* Be12Au (space group I4/mmm), copper incorporated on the gold sublattice, substitution level 1/4: r2SCAN+D3(BJ) substitution energy 0.29 eV